DFT results

DFT-r2SCAN gives PbSb2O6-type calcium metaantimonate in P-31m (calculated at 600 K) a cubic forces at classical thermal displacements percent of harmonic of 18, a four phonon percent of heat carrying phonons scattering of 9 and a tunnelling percent of conductivity of 6. DFT-r2SCAN predicts that CrON in C2/m (calculated at 300 K) has a cubic forces at classical thermal displacements percent of harmonic of 13, a four phonon percent of heat carrying phonons scattering of 2 and a tunnelling percent of conductivity of 1. DFT-r2SCAN gives CeHf7O16 in P1 (calculated at 300 K) a cubic forces at classical thermal displacements percent of harmonic of 12, a four phonon percent of heat carrying phonons scattering of 4 and a tunnelling percent of conductivity of 11. DFT-r2SCAN gives BaY2PdO5 in P4/mbm (calculated at 300 K) a cubic forces at classical thermal displacements percent of harmonic of 15, a four phonon percent of heat carrying phonons scattering of 10 and a tunnelling percent of conductivity of 16. DFT-r2SCAN gives scheelite-type zirconium germanate (calculated at 300 K) a cubic forces at classical thermal displacements percent of harmonic of 12, a four phonon percent of heat carrying phonons scattering of 2 and a tunnelling percent of conductivity of 3. r²SCAN+U predicts that La2MnO6 in C2/c (at 300 K) has a cubic forces at classical thermal displacements percent of harmonic of 15, a four phonon percent of heat carrying phonons scattering of 15 and a tunnelling percent of conductivity of 11. DFT-r2SCAN gives PbAlO(BO3) in Pnma (at 300 K) a cubic forces at classical thermal displacements percent of harmonic of 12, a four phonon percent of heat carrying phonons scattering of 4 and a tunnelling percent of conductivity of 9. DFT-r2SCAN predicts that gallium tantalate in C2/m (calculated at 600 K) has a cubic forces at classical thermal displacements percent of harmonic of 18, a four phonon percent of heat carrying phonons scattering of 11 and a tunnelling percent of conductivity of 15. DFT-r2SCAN gives Ta2Co2GaSb in I-42d (at 600 K) a cubic forces at classical thermal displacements percent of harmonic of 16, a four phonon percent of heat carrying phonons scattering of 4 and a tunnelling percent of conductivity of 3. DFT-r2SCAN predicts that zinc hydroxyphosphate in P-1 (calculated at 300 K) has a cubic forces at classical thermal displacements percent of harmonic of 15, a four phonon percent of heat carrying phonons scattering of 12 and a tunnelling percent of conductivity of 10. r²SCAN+rVV10 predicts that PtP2S6 in C2 (calculated at 300 K) has a cubic forces at classical thermal displacements percent of harmonic of 14, a four phonon percent of heat carrying phonons scattering of 5 and a tunnelling percent of conductivity of 0.00. DFT-r2SCAN gives La2Pt2O7 in Fd-3m (at 300 K) a cubic forces at classical thermal displacements percent of harmonic of 13, a four phonon percent of heat carrying phonons scattering of 6 and a tunnelling percent of conductivity of 3. r²SCAN+U predicts that Ni3B7O13I in F-43c (at 300 K) has a cubic forces at classical thermal displacements percent of harmonic of 10, a four phonon percent of heat carrying phonons scattering of 7 and a tunnelling percent of conductivity of 37. r²SCAN+rVV10 gives Na3Y2ScSe6 in C2/m (calculated at 600 K) a cubic forces at classical thermal displacements percent of harmonic of 27, a four phonon percent of heat carrying phonons scattering of 18 and a tunnelling percent of conductivity of 19. r²SCAN+U predicts that nickel selenate in Cmcm (calculated at 600 K) has a cubic forces at classical thermal displacements percent of harmonic of 20, a four phonon percent of heat carrying phonons scattering of 8 and a tunnelling percent of conductivity of 7. r²SCAN+U predicts that CoRhAsO6 in P-31c (calculated at 300 K) has a cubic forces at classical thermal displacements percent of harmonic of 12, a four phonon percent of heat carrying phonons scattering of 4 and a tunnelling percent of conductivity of 2. DFT-r2SCAN predicts that Mg6ZrO8 in Fm-3m (calculated at 600 K) has a cubic forces at classical thermal displacements percent of harmonic of 20, a four phonon percent of heat carrying phonons scattering of 11 and a tunnelling percent of conductivity of 19. DFT-r2SCAN gives Ca6Sn2NF in Fm-3m (calculated at 600 K) a cubic forces at classical thermal displacements percent of harmonic of 22, a four phonon percent of heat carrying phonons scattering of 23 and a tunnelling percent of conductivity of 18. r²SCAN+U predicts that Ca2NiTiO6 in R-3 (calculated at 300 K) has a cubic forces at classical thermal displacements percent of harmonic of 14, a four phonon percent of heat carrying phonons scattering of 25 and a tunnelling percent of conductivity of 26. r²SCAN+U predicts that Sr4MnTiO8 in Cmmm (at 300 K) has a cubic forces at classical thermal displacements percent of harmonic of 13, a four phonon percent of heat carrying phonons scattering of 7 and a tunnelling percent of conductivity of 6. DFT-r2SCAN gives CuCd2(PO4)2 in P-1 (at 300 K) a cubic forces at classical thermal displacements percent of harmonic of 14, a four phonon percent of heat carrying phonons scattering of 16 and a tunnelling percent of conductivity of 6. r²SCAN+U gives MoO(SO4) in P-1 (calculated at 300 K) a cubic forces at classical thermal displacements percent of harmonic of 14. r²SCAN+rVV10 gives Ba6PdSe5 in C2/m (at 600 K) a cubic forces at classical thermal displacements percent of harmonic of 29 and a four phonon percent of heat carrying phonons scattering of 19. DFT-r2SCAN gives YNbRh2Bi2 in Pmn21 (calculated at 600 K) a cubic forces at classical thermal displacements percent of harmonic of 21, a four phonon percent of heat carrying phonons scattering of 7 and a tunnelling percent of conductivity of 5. r²SCAN+rVV10 gives GeTeSe in P1 (calculated at 600 K) a cubic forces at classical thermal displacements percent of harmonic of 26, a four phonon percent of heat carrying phonons scattering of 24 and a tunnelling percent of conductivity of 7. r²SCAN+U predicts that CoAuO2 in P63/mmc (calculated at 600 K) has a cubic forces at classical thermal displacements percent of harmonic of 19, a four phonon percent of heat carrying phonons scattering of 12 and a tunnelling percent of conductivity of 1. DFT-r2SCAN gives GdBiO4 in C2/c (at 600 K) a cubic forces at classical thermal displacements percent of harmonic of 22, a four phonon percent of heat carrying phonons scattering of 11 and a tunnelling percent of conductivity of 19. r²SCAN+rVV10 predicts that gallium(II) sulfide in R-3m (calculated at 300 K) has a cubic forces at classical thermal displacements percent of harmonic of 16, a four phonon percent of heat carrying phonons scattering of 10 and a tunnelling percent of conductivity of 0.00. DFT-r2SCAN gives K2CdP2O7 in C2/c (calculated at 300 K) a cubic forces at classical thermal displacements percent of harmonic of 15. r²SCAN+rVV10 gives AlSe in P63mc (at 600 K) a cubic forces at classical thermal displacements percent of harmonic of 24, a four phonon percent of heat carrying phonons scattering of 22 and a tunnelling percent of conductivity of 1. r²SCAN+U gives calcium ferrite in Cmcm (calculated at 300 K) a cubic forces at classical thermal displacements percent of harmonic of 15, a four phonon percent of heat carrying phonons scattering of 9 and a tunnelling percent of conductivity of 10. DFT-r2SCAN predicts that Ca2ZnBiN in P4/mmm (at 600 K) has a cubic forces at classical thermal displacements percent of harmonic of 28, a four phonon percent of heat carrying phonons scattering of 26 and a tunnelling percent of conductivity of 8.